Calculated properties

According to r2SCAN, Al5Si (space group Cmmm) has a wavelength (dip in reflectance) of 670 nm and a reflectance (dip in reflectance) of 82 %. At the r2SCAN level, Ni6Al2B (space group Fm-3m) shows a colour CIELAB (L*) of 80, a colour CIELAB (a*) of 4, a colour CIELAB (b*) of 10 and a colour CIELAB (C*) of 11. At the r2SCAN level, LaPdSn2 (space group Cmcm) shows an interband ε2 (0.5 eV) of 40, an interband ε2 (0.75 eV) of 26, an interband ε2 (1 eV) of 22, an interband ε2 (1.25 eV) of 20, an interband ε2 (1.5 eV) of 20 and an interband ε2 (2 eV) of 16. At the HSE06 level, Mn2CoSn3 (space group Cmmm) shows a lowest optical phonon at the zone centre (negative if imaginary) of 60.62 cm⁻¹.